First-principles data

Calculations on the inner-shell 4f electrons of Ta atoms in Li$_{8}$TaNb$_{7}$O$_{24}$ (lithium tantalum niobium oxide) (space group #146) (reference: tantalum, in space group 229) with DFT-r2SCAN yield a core-level binding energy referenced to the VBM of 23.08 eV, a BE shift of 1.48 eV, an initial-state core-level shift of -0.37 eV and a relaxation contribution to the binding energy shift of 1.85 eV. Calculations on TiRuRhIr (space group Pmmm) with DFT-r2SCAN yield a principal EFG component V$_{zz}$ at the Ti site of -0.63 ×10²¹ V/m², a titanium electric field gradient (EFG) asymmetry parameter of 0.58, a Ti NQCC (absolute value) of 3.76 MHz and a highest pure quadrupole resonance frequency of titanium of 0.777 MHz. Calculations on Mg2UO2(PO4)2 (space group C2/m) with DFT-r2SCAN yield a principal EFG component V$_{zz}$ at the P site of -1.32 ×10²¹ V/m² and a phosphorus electric field gradient (EFG) asymmetry parameter of 0.47. With DFT-HSE06, we obtain for a (102) slab of X1-La$_{2}$SiO$_{5}$ (terminated by 2 O over O, from the bulk band edges) a valence band maximum below the vacuum level of 7.0 eV. With DFT (LDA), we obtain for the (11-20) surface of KTlI2 (space group R-3m) (9.8 Å film) a surface formation energy of 0.2 J m-2. With r²SCAN+rVV10, we obtain for Ag$_{2}$InSbO$_{6}$ (space group #1) a largest atomic magnetic moment of 0.40 μ_B, a spontaneous magnetization of 0.00 T and a min(E$_{non}$-FM) − E$_{FM}$ of -34 meV per magnetic atom. With DFT-r2SCAN, we obtain for intermetallic Hf$_{3}$Co$_{2}$IrGa$_{3}$ (space group #189) an average Bader charge of Hf of 1.57 e, an average Bader charge of Co of -1.28 e, an average Bader charge of Ir of -1.55 e and an average Bader charge of Ga of -0.20 e. Calculations on Rb$_{3}$PaS$_{4}$ (rubidium protactinium sulfide) (space group #65) with r²SCAN+rVV10 shifted to the HSE06 gap yield a direct absorption edge (α = 1 μm⁻¹) of 3.02 eV, a calculated absorption threshold measured from the band-gap energy of 0.29 eV, a direct absorption edge (α = 10 μm⁻¹) of 3.49 eV, a linear absorption coefficient (direct transitions, 589 nm) of 0.00 per μm and a photovoltaic efficiency limit of a 0.5 μm film from direct optical transitions of 3.9 %. With r²SCAN+rVV10 shifted to the HSE06 gap, we obtain for CuInF$_{6}$ (copper indium fluoride) (space group #12) a direct absorption edge (α = 1 μm⁻¹) of 4.04 eV, a calculated absorption threshold measured from the band-gap energy of 0.13 eV, a direct absorption edge (α = 10 μm⁻¹) of 4.11 eV, a linear absorption coefficient (direct transitions, 589 nm) of 0.00 per μm and a photovoltaic efficiency limit of a 0.5 μm film from direct optical transitions of 0.0 %. With DFT-r2SCAN, we obtain for Sr2Ir2Cu (space group Immm) a Cu NQCC (absolute value) of 28.4 MHz and a highest pure quadrupole resonance frequency of copper of 14.9 MHz. Experimentally, LuCl3 (C2/m) has a density of 3.98 g/cm³. With r²SCAN+rVV10, we obtain for LuCl$_{3}$ (lutetium chloride) (space group #148) a convex hull distance ΔE$_{hull}$ of 0.0 meV atom⁻¹, an E$_{coh}$ of 4.75 eV atom⁻¹ and a calculated density of 4.16 g/cc. With r²SCAN+rVV10, we obtain for Sr(H$_{2}$PO$_{2}$)$_{2}$ (space group #15) an enthalpy of formation of -1.7 eV atom⁻¹. Calculations on Sr3Zn8 (space group Immm) with DFT-r2SCAN yield an abs. cross section per particle volume (small sphere in water, 400–700 nm) of 32 μm²/μm³ and an abs. cross section per particle volume (small sphere in water, 700–1350 nm) of 4.0 μm²/μm³. With r²SCAN with HSE06 band edges, we obtain for a Na-site vacancy in Na$_{2}$PtSe$_{2}$ (sodium platinum selenide) (space group #36) (at (0, 0.33, 0.23) on Wyckoff site 4a, growth optimized to form this defect) (remark: further charges may be stable) an energy of defect formation with the Fermi level at the gap centre of 0.31 eV. With r²SCAN + SOC, we obtain for Ga$_{2}$S$_{3}$ (gallium sulfide) (space group #166) (remark: The undoped crystal's own electrons and holes change the coefficient by 10 μV/K or more up to 10¹⁹ per cm³ at 600 K and up to 10²⁰ at 900 K, and the second set's often at heavier doping and lower temperature too. Those values, of which some even have their sign reversed, hang on the gap, and on giving electrons and holes the same relaxation time. r2SCAN usually makes a gap too narrow) a Seebeck coefficient S$_{a}$ of the undoped material at 300 K of -792 μV/K, a Seebeck coefficient S$_{a}$ of the undoped material at 600 K of -395 μV/K, a Seebeck coefficient S$_{a}$ of the undoped material at 900 K of -262 μV/K, a thermoelectric power of the undoped crystal parallel to the c axis at 600 K of 41 μV/K and a thermoelectric power of the undoped crystal parallel to the c axis at 900 K of 32 μV/K. With DFT-r2SCAN, we obtain for a (110) slab of intermetallic LiMgPt$_{2}$ (space group #225) a surface formation energy of 1.5 J m-2. Calculations on Sn2GeSiO6 (space group R3) with r²SCAN+rVV10 yield a softest optical mode frequency at q = 0 (negative if unstable) of 122.3 cm⁻¹. Calculations on orthorhombic InS (space group Pnnm) with r²SCAN+rVV10 yield a phononic thermal conductivity κ$_{ph}$ parallel to the crystallographic a axis at 300 K from the BTE at the r2SCAN level of 3.57 W/mK, a κ$_{L}$ along b at 300 K (r2SCAN, phonon BTE) of 5.82 W/mK, a c-axis κ$_{lat}$ at 300 K from first-principles Boltzmann transport (r²SCAN) of 8.41 W/mK, a phonon MFP at 50% of cumulative κ$_{L}$ at 300 K from the Boltzmann transport equation with r2SCAN of 90.0 nm, an isotope-pure κ$_{ph}$ at T = 300 K, averaged over directions (BTE, r2SCAN) of 5.95 W/mK and a Γ$_{4ph}$/Γ$_{total}$ of heat-carrying phonons at 300 K (r2SCAN, BTE) of 6.4 %. With DFT-HSE06, we obtain for a (100) slab of Fr$_{2}$Na$_{3}$Br$_{5}$ (francium sodium bromide) (space group #12) (13.2 Å thick) a surface formation energy of 0.2 J m-2. Calculations on Gd3Mg3HgIn2 (space group P-62m) with DFT-r2SCAN yield an average Bader volume per Gd atom of 21.8 Å3, an average Bader volume per Mg atom of 8.9 Å3, an average Bader volume per Hg atom of 48.7 Å3 and an average Bader volume per In atom of 44.2 Å3. Calculations on MgCd$_{2}$ZnO$_{4}$ (magnesium cadmium zinc oxide) (space group #74) with r²SCAN + SOC (remark: The undoped crystal's own electrons and holes change the coefficient by 10 μV/K or more up to 10¹⁸ per cm³ at 900 K, and the second set's often at heavier doping and lower temperature too. Those values hang on the gap, and on giving electrons and holes the same relaxation time. r2SCAN usually makes a gap too narrow. HSE06 gives these bands a gap of 1.92 eV) yield an intrinsic electron or hole concentration at 600 K of 4.5e+15 cm⁻³ and an intrinsic electron or hole concentration at 900 K of 2.2e+17 cm⁻³. With DFT-r2SCAN, we obtain for ScNiGe$_{3}$ (scandium nickel germanide) (space group #65) a bare conduction-electron plasma energy E$_{p}$ of 4.02 eV, a lowest of the three principal unscreened plasma energies of 2.40 eV, a lowest plasmon frequency of 16.71 eV, an absorptance averaged over the solar spectrum in the opaque limit of 43 %, a T$_{vis}$ of a 10 nm film of 19 % and a bandwidth of hyperbolic dispersion of 0.00 eV. With DFT-r2SCAN, we obtain for Sc6GeTe3S2 (space group C2/m) a real dielectric function ε$_{1}$(633 nm) of 2.8 and an ε″(633 nm) of 11. Calculations on Mg on In's site in Ba2InSbO6 (space group Fm-3m) with r²SCAN with HSE06 band edges (remark: further charges may be stable) yield a luminescence band width at 300 K for capture of an electron by the defect with charge 0 of 0.59 eV. With r²SCAN+rVV10, we obtain for Cs$_{4}$LaU$_{3}$Se$_{8}$ (cesium lanthanum uranium selenide) (space group #166) a convex hull distance ΔE$_{hull}$ of 0.0 meV atom⁻¹, an E$_{coh}$ of 4.68 eV atom⁻¹, a calculated density of 6.07 g/cc and an E$_{form}$ (SOC) of -1.722 eV atom⁻¹. With r²SCAN+rVV10, we obtain for Ba$_{2}$TeF$_{2}$ (space group #139) (600 K) a frequency at 50% cumulative lattice thermal conductivity for 100 nm grains of 59 cm⁻¹ and a frequency at 90% cumulative lattice thermal conductivity for 100 nm grains of 125 cm⁻¹. Calculations on AgGaSnSe$_{4}$ (silver gallium tin selenide) (space group #82) with DFT-HSE06 yield a smallest HSE06 direct gap between the first and second conduction bands near the band edge (up to 5 eV) of 1.76 eV. With DFT-r2SCAN, we obtain for Y$_{2}$ZrN$_{3}$ (yttrium zirconium nitride) (space group #164) a resistivity ρ$_{a}$ at T = 300 K of 19 uOhm cm and a resistivity ρ$_{c}$ at T = 300 K of 34 uOhm cm. With r²SCAN+U, we obtain for DyFeTeO$_{6}$ (space group #163) (remark: 4f levels left out) a calculated E$_{g}$ (direct) of 2.85 eV and a calculated electronic band gap E$_{g}$ with SOC included of 2.81 eV. With DFT-r2SCAN, we obtain for CuBeCr$_{4}$S$_{8}$ (copper beryllium chromium sulfide) (space group #216) a copper 3d density of states at the Fermi energy per eV per copper atom of 0.75, a chromium 3d density of states at the Fermi energy per eV per chromium atom of 0.40 and a sulfur 3p density of states at the Fermi energy per eV per sulfur atom of 0.46. Calculations on a Mg-for-Sm substitution in CsSmSiS$_{4}$ (space group #19) with r²SCAN+rVV10 with HSE06 band edges (remark: 4f levels left out) yield a transition level (+/−) above E$_{v}$ of 1.14 eV and a transition level (+/−) below E$_{c}$ of 2.68 eV. Calculations on intermetallic SrPd$_{3}$AgIn (space group #187) with DFT-r2SCAN yield an In NQCC (absolute value) of 314 MHz and a highest pure quadrupole resonance frequency of indium of 52.3 MHz.